Computed values

vanadium dioxide(R) by LDA+U → total spin moment 1.00 μB per formula unit
FeRhIrPd (P4mm) by r2SCAN meta-GGA → net magnetisation per formula unit 0.00 μ_B
CaF₂·5H₂O (#1) by r2SCAN meta-GGA → net magnetic moment 0.00 μB/formula unit
NaSr2PuTe4 (P2/m) by r²SCAN+rVV10 → total moment μ_tot 0.00 μB per formula unit
LaMnSbO₆ (#163) by r2SCAN meta-GGA (remark: other calculations of this phase find no net moment) → net magnetic moment 3.00 μB/formula unit
BaAg₂F₄ (#88) by r2SCAN meta-GGA → total magnetic moment per formula unit 0.00 μB
BaGe4O9 (Pnc2) by r2SCAN meta-GGA → net magnetic moment 0.00 μB/formula unit
Zn₄(SH)S₃Cl (#31) by HSE06+D3 → magnetic moment per formula unit 0.00 μB
Ti₆C₅F (#164) by r2SCAN meta-GGA → magnetic moment 0.00 μB per formula unit
Zr₂CuGeSi₃ (#63) by r2SCAN meta-GGA → magnetic moment per formula unit 0.00 μB
AgCoFeF₆ (#102) by PBE+U (remark: another spin order may be lower) → total magnetic moment 2.00 μB/formula unit
YZrO₃ (#5) by r2SCAN meta-GGA → net magnetisation per formula unit 0.00 μ_B
Er₂RuAu₃Sn₂ (#115) by DFT (PBEsol) (remark: another spin order may be lower) → magnetic moment 5.37 μB per formula unit
potassium hexabromostannate (#58) by r²SCAN+rVV10 → net moment per formula unit 0.00 μB
LiMg2InTe4 (I-42m) by r²SCAN+rVV10 → net magnetic moment 0.00 μB/formula unit
BaMnGaF₇ (#15) by r²SCAN+U → total magnetic moment per formula unit 0.00 μB
RaBaCu₄As₄ (#123) by r2SCAN meta-GGA → total moment μ_tot 0.00 μB per formula unit
Pb3Sb3O11 (Pn-3) by r2SCAN meta-GGA → net magnetisation per formula unit 0.00 μ_B
MoNb₅Co₄Ni₂ (#44) by TM (remark: another spin order may be lower) → total moment μ_tot 3.17 μB per formula unit
InGaTe (#109) by r2SCAN meta-GGA → magnetic moment 0.00 μB per formula unit
BiCrO3 (Pnma) by r²SCAN+U → total magnetic moment 0.00 μB/formula unit
perovskite potassium tantalate by DFT (PBEsol) → total spin moment 0.00 μB per formula unit
CoAlGe (#129) by SOGGA → net magnetic moment 0.44 μB/formula unit
LuHfPb (#129) by r2SCAN meta-GGA → net moment per formula unit 0.00 μB
NaInCr4Te8 (F-43m) by r2SCAN meta-GGA → magnetic moment 11.99 μB per formula unit
Tl₂GeSe₃ (#2) by r2SCAN meta-GGA → total spin moment per formula unit 0.00 μB
CrSiO3 (Pmma) by rev-vdW-DF2 (remark: not the ground state) → magnetic moment 4.0 μB per formula unit
Sr₂CdMoS₆ (#87) by rSCAN → total spin moment per formula unit 0.19 μB
RbInBi (#129) by r²SCAN+rVV10 → total magnetic moment 0.00 μB/formula unit
uranium diarsenide (#129) by r2SCAN meta-GGA → magnetic moment per formula unit 0.00 μB
spinel MgRh₂O₄ by r2SCAN meta-GGA → magnetic moment 0.00 μB/formula unit
YThW₂N₆ (#121) by r2SCAN meta-GGA → total magnetic moment per formula unit 0.00 μB